DFT results

formula & space group & functional & result \\
\hline
Na$_2$Sr$_2$Ti$_4$VSi$_2$O$_{16}$(PO$_4$) & Pc & r2SCAN meta-GGA & unit cell volume 885.8 Å³; number of atoms in the cell 64 \\
SrCaTbBiO6 & P21 & r2SCAN+rVV10 & conventional cell volume (20 atoms) 285.8 Å³ \\
CoNi6Cu2 & P-6m2 & r2SCAN meta-GGA & unit cell volume 97.56 Å³; number of atoms in the cell 9 \\
LaScH$_4$ & R$\bar{3}$m & PET-OMat-S (machine-learned potential) & cell volume (hexagonal axes) 216.2 Å³; number of formula units Z 3 \\
WTiV$_2$O$_8$ & C2/m & DFT (PBE) & volume of the unit cell 257.0 Å³; number of atoms in the cell 24 \\
KLiO$_8$I$_2$ & R$\bar{3}$m & DFT (PBE) & unit cell volume (hexagonal axes) 622.2 Å³; number of formula units Z 3; volume per atom 17.28 Å³ \\
TaW & Cmmm & PET-OMAD-S (machine-learned potential) & cell volume (Z = 2) 66.13 Å³ \\
cubic strontium stannate & - & PET-OMat-S+D3(BJ) (machine-learned potential) & unit cell volume 68.27 Å³; number of formula units Z 1; volume per atom 13.65 Å³ \\